DFT results

Formula  Symmetry  Theory  Mean energy of a set of vacancies [eV]
Fe3Al2  R-3m  r2SCAN  2.08
CeCoAl4  Pmma  r2SCAN  1.26
Li4Pd3Ga  R-3m  r2SCAN  0.41